Calculations on Sr4Ir4CdInSi2 (space group I4mm) with optB88-vdW (remark: doubtful: it includes the strain energy of another functional's geometry) yield a formation enthalpy of -0.5 eV per atom.

Calculations on trigonal CdZrCl6 (space group P-31m) with r2SCAN+rVV10 yield a formation enthalpy of -1.8 eV per atom.

Calculations on orthorhombic TaCoGa2 (space group Cmcm) with vdW-DF2 yield a formation enthalpy of 0.0 eV per atom.

With DFT-r2SCAN, we obtain for ScAg2Si2 (space group I4/mmm) a formation enthalpy of -0.2 eV per atom.

With r2SCAN+U, we obtain for cubic Mg3FeO4 (space group Pm-3m) a formation enthalpy of -2.6 eV per atom.

With DFT-r2SCAN, we obtain for orthorhombic Y2In3Sn (space group Pmm2) a formation enthalpy of -0.5 eV per atom.

With DFT-r2SCAN, we obtain for TaCu6Ga4Al2 (space group Immm) a formation enthalpy of -0.1 eV per atom.

With r2SCAN+rVV10, we obtain for tetragonal Sc2MnNiAu8 (space group I4/mmm) a formation enthalpy of -0.5 eV per atom.

Calculations on monoclinic Lu2MoO6 (space group C2/c) with DFT-r2SCAN yield a formation enthalpy of -3.2 eV per atom.

With DFT-r2SCAN, we obtain for CaOsF6 (space group R-3) a formation enthalpy of -2.8 eV per atom.

Calculations on BaPtCl4 (space group I-4m2) with r2SCAN+rVV10 yield a formation enthalpy of -1.8 eV per atom.

Calculations on monoclinic C14H2F10N2 (space group P21/c) with r2SCAN+rVV10 yield a formation enthalpy of -0.6 eV per atom.

With r2SCAN+U, we obtain for monoclinic VPO4·H2O (space group C2/c) a formation enthalpy of -2.1 eV per atom.

With DFT-PBEsol, we obtain for tetragonal Au4SnSb (space group P4mm) a formation enthalpy of -0.1 eV per atom.

With DFT-r2SCAN, we obtain for orthorhombic SnGe3 (space group Pmn21) a formation enthalpy of 0.1 eV per atom.

Calculations on monoclinic Ge5C7 (space group Cm) with DFT (LDA) yield a formation enthalpy of 1.0 eV per atom.

Calculations on RuCo5Cu2 (space group P-6m2) with DFT-PBEsol yield a formation enthalpy of 0.1 eV per atom.

Calculations on trigonal KPtTeO6 (space group P312) with DFT-r2SCAN yield a formation enthalpy of -1.0 eV per atom.

Calculations on triclinic MgNi9O10 (space group P-1) with r2SCAN+U yield a formation enthalpy of -1.4 eV per atom.

Calculations on Li2HgSI2 (space group Cmc21) with r2SCAN+rVV10 yield a formation enthalpy of -1.0 eV per atom.

With DFT-r2SCAN, we obtain for tetragonal BaSrAu2 (space group P4/mmm) a formation enthalpy of -0.8 eV per atom.

With r2SCAN+rVV10, we obtain for orthorhombic GaNb4Te6Se2 (space group Imm2) a formation enthalpy of -0.7 eV per atom.

With PBE0, we obtain for cubic strontium hexaboride (space group Pm-3m) a formation enthalpy of -0.5 eV per atom. When it is measured, the formation enthalpy is -50.4 kcal/mol (298 K).

With r2SCAN+SOC, we obtain for tetragonal Au5Zn4Al (space group P4/mmm) a formation enthalpy of -0.2 eV per atom.

Calculations on α-bismuth oxide with HSE06+D3 yield a formation enthalpy of -1.2 eV per atom. Measurements on Bi2O3 (P21/c) find a formation enthalpy of -577 kJ/mol (298 K).

With DFT-PBE, we obtain for Fe2B2O5 (space group P-1) a formation enthalpy of -1.7 eV per atom.

Calculations on monoclinic Bi2CdS4 (space group C2/m) with DFT-HSE06 yield a formation enthalpy of -0.5 eV per atom.

Calculations on tetragonal MnFe4SiB2 (space group I4/mcm) with DFT-r2SCAN yield a formation enthalpy of -0.3 eV per atom.

With r2SCAN+rVV10, we obtain for monoclinic C8H5BrO3 (space group P21/c) a formation enthalpy of -0.3 eV per atom.

With DFT-r2SCAN, we obtain for TbPtIn (space group P-62m) a formation enthalpy of -1.1 eV per atom.

Calculations on monoclinic ScSbF6 (space group C2) with r2SCAN+rVV10 yield a formation enthalpy of -3.4 eV per atom.

With rev-vdW-DF2, we obtain for orthorhombic AgSn2 (space group Pnnm) (remark: doubtful: it includes the strain energy of another functional's geometry) a formation enthalpy of 0.2 eV per atom.